Simulation summary

r²SCAN gives cubic U4Tc7Si6 (uranium technetium silicide) (Im-3m, #229) a modulus of elasticity in shear of 102 GPa, an elastic modulus (E) of 259 GPa, a Poisson's ratio σ of 0.26, a volumetric mass density of 10.9 g/cm³, a bulk modulus of 183 GPa and an elastic anisotropy index Aᵁ of 0.00.
r²SCAN gives monoclinic intermetallic Sc3Zr2Co2 (C2/m, #12) a modulus of elasticity in shear of 38.4 GPa, an elastic modulus (E) of 99.6 GPa, a Poisson's ratio σ of 0.30, a volumetric mass density of 5.27 g/cm³, a bulk modulus of 81.1 GPa and an elastic anisotropy index Aᵁ of 0.14.
r²SCAN predicts that Ba2MgCu3Sn4 (P-4m2) has a modulus of elasticity in shear of 30.9 GPa, an elastic modulus (E) of 78.2 GPa, a Poisson's ratio σ of 0.27, a volumetric mass density of 6.48 g/cm³, a bulk modulus of 55.8 GPa and an elastic anisotropy index Aᵁ of 0.27.
r2SCAN+U gives rhombohedral ZnCr3(SO4)6 (R3, #146) a modulus of elasticity in shear of 38 GPa and an elastic modulus (E) of 94 GPa.
r²SCAN predicts that tetragonal intermetallic Pd2NbAl (P4/mmm, #123) has a modulus of elasticity in shear of 76.8 GPa, an elastic modulus (E) of 203 GPa, a Poisson's ratio σ of 0.32, a volumetric mass density of 9.15 g/cm³, a bulk modulus of 191 GPa and an elastic anisotropy index Aᵁ of 0.79.
r²SCAN predicts that hexagonal Mn3SnGe2 (manganese tin germanide) (P6/mmm, #191) has a modulus of elasticity in shear of 54 GPa.
r²SCAN gives tetragonal Sc3BiAs (scandium bismuth arsenide) (P4/nmm, #129) a modulus of elasticity in shear of 46 GPa and an elastic modulus (E) of 114 GPa.
r²SCAN gives orthorhombic YPtGe (yttrium platinum germanide) (Pnma, #62) a modulus of elasticity in shear of 61 GPa and an elastic modulus (E) of 158 GPa.
r2SCAN+rVV10 predicts that monoclinic TaWS4 (tantalum tungsten sulfide) (Pm, #6) has a modulus of elasticity in shear of 39.1 GPa, an elastic modulus (E) of 96.0 GPa, a Poisson's ratio σ of 0.23, a volumetric mass density of 7.31 g/cm³, a bulk modulus of 42.1 GPa and an elastic anisotropy index Aᵁ of 5.9.
r²SCAN predicts that monoclinic Mg8NbSb3N12 (P2, #3) has a modulus of elasticity in shear of 131 GPa and an elastic modulus (E) of 314 GPa.
r²SCAN predicts that Ba3LaTi4O12 (P63/mmc) has a modulus of elasticity in shear of 92 GPa and an elastic modulus (E) of 232 GPa.
r²SCAN predicts that rhombohedral KLa6O9 (potassium lanthanum oxide) (R-3m, #166) has a modulus of elasticity in shear of 25 GPa and an elastic modulus (E) of 68 GPa.
r²SCAN gives hexagonal intermetallic YMgIn (P-62m, #189) a modulus of elasticity in shear of 44.3 GPa, an elastic modulus (E) of 106 GPa, a Poisson's ratio σ of 0.20, a volumetric mass density of 4.97 g/cm³, a bulk modulus of 58.1 GPa and an elastic anisotropy index Aᵁ of 0.25.
r²SCAN predicts that triclinic intermetallic VRu2Ir (P1, #1) has a modulus of elasticity in shear of 170 GPa, an elastic modulus (E) of 432 GPa, a Poisson's ratio σ of 0.27, a volumetric mass density of 13.6 g/cm³, a bulk modulus of 316 GPa and an elastic anisotropy index Aᵁ of 0.09.
r2SCAN+rVV10 gives NaInGe2O6 (C2/c) a modulus of elasticity in shear of 43 GPa and an elastic modulus (E) of 112 GPa.
r2SCAN+rVV10 gives tetragonal CsHf10RhZn3Bi4 (P4mm, #99) a modulus of elasticity in shear of 26 GPa and an elastic modulus (E) of 69 GPa.
r²SCAN predicts that orthorhombic intermetallic VNiZn (Pmmn, #59) has a modulus of elasticity in shear of 58.9 GPa, an elastic modulus (E) of 157 GPa, a Poisson's ratio σ of 0.34, a volumetric mass density of 7.83 g/cm³, a bulk modulus of 157 GPa and an elastic anisotropy index Aᵁ of 2.1.
r2SCAN+rVV10 gives rock-salt LiBr (Fm-3m) a modulus of elasticity in shear of 20 GPa and an elastic modulus (E) of 49 GPa. When it is measured, the shear modulus is 15.02 GPa (NaCl structure, polycrystal, 298 K, Voigt-Reuss-Hill average of single-crystal constants, from single-crystal elastic constants) and the Young's modulus is 37.67 GPa (NaCl structure, polycrystal, 298 K, Voigt-Reuss-Hill average of single-crystal constants, from single-crystal elastic constants).
r²SCAN gives monoclinic intermetallic Y6Fe3Ni (Cm, #8) a modulus of elasticity in shear of 22 GPa and an elastic modulus (E) of 58 GPa.
r2SCAN+rVV10 gives monoclinic Y4GeBiTe2 (P2/m, #10) a modulus of elasticity in shear of 40.9 GPa, an elastic modulus (E) of 101 GPa, a Poisson's ratio σ of 0.24, a volumetric mass density of 6.43 g/cm³, a bulk modulus of 64.8 GPa and an elastic anisotropy index Aᵁ of 0.86.
r²SCAN predicts that FeRh5Zn2 (I4/mmm) has a modulus of elasticity in shear of 94.0 GPa, an elastic modulus (E) of 246 GPa, a Poisson's ratio σ of 0.31, a volumetric mass density of 10.8 g/cm³, a bulk modulus of 215 GPa and an elastic anisotropy index Aᵁ of 1.1.
r2SCAN+rVV10 gives C22H42Si2 (P-1) a modulus of elasticity in shear of 5.4 GPa, an elastic modulus (E) of 13.8 GPa, a Poisson's ratio σ of 0.28, a volumetric mass density of 1.09 g/cm³, a bulk modulus of 9.5 GPa and an elastic anisotropy index Aᵁ of 4.0.
r²SCAN gives monoclinic ScSn2O3F (Cm, #8) a modulus of elasticity in shear of 19 GPa and an elastic modulus (E) of 46 GPa.
r2SCAN+rVV10 gives monoclinic UO2(O2)·4H2O (C2/c, #15) a modulus of elasticity in shear of 12.9 GPa, an elastic modulus (E) of 33.6 GPa, a Poisson's ratio σ of 0.30, a volumetric mass density of 3.90 g/cm³, a bulk modulus of 23.6 GPa and an elastic anisotropy index Aᵁ of 2.6. In experiments on UO2(O2)·4H2O (C2/c), the density is 3.58 g/cm³ (studtite).
r²SCAN predicts that alpha-FeP4 (P21/c) has a modulus of elasticity in shear of 124 GPa, an elastic modulus (E) of 289 GPa, a Poisson's ratio σ of 0.16, a volumetric mass density of 4.15 g/cm³, a bulk modulus of 143 GPa and an elastic anisotropy index Aᵁ of 0.24. When it is measured, the density is 4.13 g/cm³ (monoclinic, 298 K, X-ray density).
r²SCAN predicts that tetragonal LaPdO2 (lanthanum palladium oxide) (P4/mmm, #123) has a modulus of elasticity in shear of 47 GPa and an elastic modulus (E) of 129 GPa.
r2SCAN+rVV10 gives monoclinic Tl3S2 (thallium sulfide) (Pm, #6) a modulus of elasticity in shear of 9 GPa and an elastic modulus (E) of 23 GPa.
r2SCAN+rVV10 gives triclinic C14H24Ag2F4O4S4 (P-1, #2) a modulus of elasticity in shear of 6.5 GPa, an elastic modulus (E) of 17.2 GPa, a Poisson's ratio σ of 0.33, a volumetric mass density of 2.16 g/cm³, a bulk modulus of 15.9 GPa and an elastic anisotropy index Aᵁ of 1.4.
r²SCAN gives hexagonal intermetallic ZrPtIn (P-62c, #190) a modulus of elasticity in shear of 71.5 GPa, an elastic modulus (E) of 185 GPa, a Poisson's ratio σ of 0.30, a volumetric mass density of 11.4 g/cm³, a bulk modulus of 151 GPa and an elastic anisotropy index Aᵁ of 0.16.
r²SCAN gives monoclinic intermetallic Ag3In2Sn2 (C2/m, #12) a modulus of elasticity in shear of 10.0 GPa, an elastic modulus (E) of 28.5 GPa, a Poisson's ratio σ of 0.42, a volumetric mass density of 8.08 g/cm³, a bulk modulus of 53.9 GPa and an elastic anisotropy index Aᵁ of 3.0.
r²SCAN gives tetragonal intermetallic Mg4HfPd5 (P4/mmm, #123) a modulus of elasticity in shear of 26.1 GPa, an elastic modulus (E) of 71.2 GPa, a Poisson's ratio σ of 0.37, a volumetric mass density of 8.21 g/cm³, a bulk modulus of 77.7 GPa and an elastic anisotropy index Aᵁ of 8.2.
r²SCAN predicts that monoclinic FeRuP4 (iron ruthenium phosphide) (P2/m, #10) has a modulus of elasticity in shear of 158 GPa, an elastic modulus (E) of 373 GPa, a Poisson's ratio σ of 0.18, a volumetric mass density of 5.70 g/cm³, a bulk modulus of 189 GPa and an elastic anisotropy index Aᵁ of 0.47.